- Cu3Co3Te2O12 [R-3]: r²SCAN+U with independent particles and r²SCAN+U's gap, where absorption reaches 1 per μm (remark: by direct transitions alone, 0.23 eV above the indirect gap) photon energy at α = 1 × 10⁴ cm⁻¹ 1.76 eV
- δ-GeS2 [I41/acd], S vacancy, site 16d at 0 0.25 0.01: r²SCAN+rVV10 with HSE06 band edges (remark: further charges may be stable) no. of unpaired electrons for defect charge +2 0.00, no. of unpaired electrons for defect charge 0 0.00, no. of unpaired electrons for defect charge -1 1, no. of unpaired electrons for defect charge -2 0.00
- vanadium dioxide [C2/m]: r²SCAN+U distance to the convex hull 74 meV/atom, ρ$_{calc}$ 4.05 g cm⁻³; vs experimental value: VO2 (P21/c): density 4.65 g/cm³ (specific gravity)
- SrTi$_4$O$_9$ [P4/n], temperature: 300, mass of: Sr, mass: 40.1: Boltzmann equation in r²SCAN, with Sr's mass set to 40.1 (remark: relaxed again to a c axis 7% shorter than its try's) coherence fraction κ$_C$/(κ$_P$ + κ$_C$) at 300 K from r2SCAN BTE calculations with one element's mass modified 7.38 %, four-phonon contribution to the total scattering rate of heat-carrying phonons at 300 K with one element's mass modified (BTE, r2SCAN) 5.1 %, mean free path Λ$_{50}$ at which the normalized cumulative κ$_{lat}$ reaches 0.5 (r²SCAN BTE, one element's mass modified, T = 300 K) 41.6 nm, a-axis lattice thermal conductivity κ$_{lat}$ at 300 K with mass substitution on one element (r2SCAN, phonon BTE) 8.86 W/m-K, κ$_L$ along b at 300 K (r2SCAN, phonon BTE, modified mass for one element) 8.86 W/m-K, c-axis lattice thermal conductivity at 300 K from the Boltzmann transport equation in r2SCAN with the atomic mass of one element altered 3.64 W/m-K
- Ag$_2$ZrF$_6$ [C2/c]: r²SCAN electron density-of-states effective mass 0.60 m_e, effective density of states at the conduction band edge at 300 K 1.2e+19 per cm³, energy offset of the second conduction band from the first 1.44 eV, hole effective mass 8.1 m_e, density-of-states mass m$_d$* for holes 11 m_e, VB effective density of states at 300 K 9.5e+20 per cm³
- Zr$_2$AlSi$_2$ [C2/c]: r²SCAN main component V$_{zz}$ of the EFG tensor at Zr 3.82 ×10²¹ V/m², Zr-site field-gradient asymmetry parameter 0.40, magnitude of e²qQ/h at the Zr site 16.3 MHz, highest zero-field quadrupole resonance frequency of the Zr nuclei 4.74 MHz, main component V$_{zz}$ of the EFG tensor at Al -0.69 ×10²¹ V/m², Al-site field-gradient asymmetry parameter 0.08
- ScH$_2$Br [R$\bar{3}$m], 300 K: r²SCAN+rVV10 phonon frequency at which cumulative κ$_{lat}$ reaches 50% of the total 76 cm⁻¹, phonon frequency at which cumulative κ$_{lat}$ reaches 90% of the total 199 cm⁻¹
- LaCu$_2$HgSi [I4mm]: r²SCAN wavenumber of the lowest-lying optical phonon at the Brillouin zone centre (negative if imaginary) 39.12 cm⁻¹
- Ga2S3 [Imm2], P on S's site, site 4d at 0 0.33 0.24: r²SCAN with HSE06 band edges (remark: further charges may be stable) FWHM at 300 K of the luminescence from electron capture by a centre of charge 0 0.33 eV
- Ca$_2$Pd$_9$Bi [P4/mmm]: r²SCAN main component V$_{zz}$ of the EFG tensor at Ca 0.22 ×10²¹ V/m², Ca-site field-gradient asymmetry parameter 0.00, magnitude of e²qQ/h at the Ca site 0.219 MHz, highest zero-field quadrupole resonance frequency of the Ca nuclei 0.047 MHz, main component V$_{zz}$ of the EFG tensor at Bi -6.33 ×10²¹ V/m², Bi-site field-gradient asymmetry parameter 0.00
- Rb3AcNp2O9 [P-3m1]: r²SCAN+U distance to the convex hull 26 meV/atom, ρ$_{calc}$ 7.05 g cm⁻³
- Mg$_2$HfIn$_3$ [Cmmm]: r²SCAN bulk modulus 70 GPa
- YMo$_2$N$_3$ [P2$_1$/c]: r²SCAN ρ$_{calc}$ 7.35 g cm⁻³, energy relative to competing phases -20 meV/atom, energy of cohesion 6.03 eV atom⁻¹, electronic DOS g(E$_F$) 0.09 per eV per atom
- Sc$_6$Sn$_2$O [P$\bar{3}$m1]: r²SCAN mean on-site interatomic force constant (IFC) for Sc 104 N/m, mean on-site interatomic force constant (IFC) for Sn 97 N/m, mean on-site interatomic force constant (IFC) for O 111 N/m
- HoB12 [Fm-3m]: r²SCAN (remark: metallic, and in good metals electrons carry most of the heat) Wiedemann–Franz electronic thermal conductivity at 300 K 79 W/m-K, Pugh's ratio B/G 1.06, speed of sound (longitudinal) 10.4 km/s, transverse wave speed c$_T$ 6.74 km/s, Debye sound velocity v$_D$ 7.39 km/s, Θ$_D$ 1099 K, minimum lattice thermal conductivity 3.3 W/m-K; vs experimental value: Debye temperature 886 K
- NiZnAs [P4/nmm]: HSE12s computed band gap E$_g$ 0.0 eV
- GdNpPO [Pmc2$_1$], Gd-155 Moessbauer spectrometry: r²SCAN Gd IS (vs. SmPd$_3$ source) 0.45 mm/s, Gd quadrupole coupling constant 7.83 mm/s, main component V$_{zz}$ of the EFG tensor at Gd 17.8 ×10²¹ V/m², Gd-site field-gradient asymmetry parameter 0.53
- KCdBr2Cl [P21/m]: r²SCAN+rVV10 distance to the convex hull 40 meV/atom, energy of cohesion 2.84 eV atom⁻¹, ρ$_{calc}$ 3.88 g cm⁻³
- BaSrCa$_4$ [F$\bar{4}$3m]: r²SCAN (remark: metallic, and in good metals electrons carry most of the heat) Pugh's ratio B/G 1.47, speed of sound (longitudinal) 3.69 km/s, transverse wave speed c$_T$ 2.20 km/s, Debye sound velocity v$_D$ 2.43 km/s, Θ$_D$ 195 K, minimum lattice thermal conductivity 0.33 W/m-K
- RbAcCuO$_3$ [C2/m]: r²SCAN+U distance to the convex hull 10 meV/atom, ρ$_{calc}$ 6.80 g cm⁻³, formation energy per atom including spin-orbit coupling -2.193 eV atom⁻¹
- Li$_3$V$_5$O$_8$ [R$\bar{3}$m]: r²SCAN bulk modulus 156 GPa
- RbAu$_4$TlP$_2$ [I$\bar{4}$]: r²SCAN+rVV10 Au–P nearest-neighbor distance 2.31 Å, Au–Tl nearest-neighbor distance 3.27 Å, Rb–Au nearest-neighbor distance 3.35 Å
- C$_5$H$_5$FIN [P2$_1$/m]: rVV10 CBM effective mass 2.02 m_e
- Cu2MnHfS4 [I-42m], +1% biaxial strain in the (010) plane: HSE computed band gap E$_g$ 2.7 eV
- RbBaSb [P63/mmc]: r²SCAN+rVV10 CBM effective mass 0.32 m_e
- Ca$_5$Au$_4$Cd [P4/mmm]: SevenNet-0 (machine-learned potential) (remark: without LO-TO splitting) highest-frequency Γ mode without LO–TO splitting 165 cm⁻¹
- (11$\bar{2}$6) BaCa$_6$O(PO$_4$)$_4$ surface [R$\bar{3}$m], top layer a half layer of O, then Ca, O, a half layer of O and O, from the bulk band edges: HSE surface IP 7.0 eV
- NiAs-type AuSn, +2.4% equibiaxial strain in (0001), other strain components zero: GGA-PBEsol (remark: doubtful) strain energy per atom 14.99 meV/atom
- (010) Pb$_8$ScIn$_{15}$O$_{40}$ surface [Cm]: r²SCAN surface energy 0.8 J/m^2
- NaLi$_2$TaSe$_4$ [P$\bar{4}$2m]: r²SCAN+rVV10 ⟨V$_{Bader}$⟩(Na) 11.3 Å3, ⟨V$_{Bader}$⟩(Li) 3.9 Å3, ⟨V$_{Bader}$⟩(Ta) 16.3 Å3, ⟨V$_{Bader}$⟩(Se) 47.5 Å3
- stannite Cu2CdSiTe4 [I-42m]: DFT-LDA wavenumber of the lowest-lying optical phonon at the Brillouin zone centre (negative if imaginary) 39.94 cm⁻¹
- RhIr8 [I4/mmm]: r²SCAN main component V$_{zz}$ of the EFG tensor at Rh -0.47 ×10²¹ V/m², Rh-site field-gradient asymmetry parameter 0.00